Simulation summary

formula; theory; remark; result
P-4m2 AlInAs2(100) [zincblende (110)] on I-42d ZnSnAs2(110); r2SCAN+rVV10 with dielectric-dependent hybrid r2SCAN band edges; not checked against measurements; "hole barrier from AlInAs₂ into ZnSnAs₂ -0.37 eV; electron barrier from ZnSnAs₂ into AlInAs₂ 0.60 eV"
48.6Al₂O₃-34.9La₂O₃-16.5ZrO₂ glass (mol%); r2SCAN+rVV10; "a learned potential made the glass; this method failed its lab check; its conductivities tend to be low"; "vibrational thermal conductivity at 100 K in the Allen–Feldman model 0.399 W m-1 K-1; vibrational thermal conductivity at 150 K in the Allen–Feldman model 0.566 W m-1 K-1; vibrational thermal conductivity at 200 K in the Allen–Feldman model 0.686 W m-1 K-1; vibrational thermal conductivity at 250 K in the Allen–Feldman model 0.773 W m-1 K-1; vibrational thermal conductivity at 400 K in the Allen–Feldman model 0.912 W m-1 K-1; vibrational thermal conductivity at 500 K in the Allen–Feldman model 0.955 W m-1 K-1"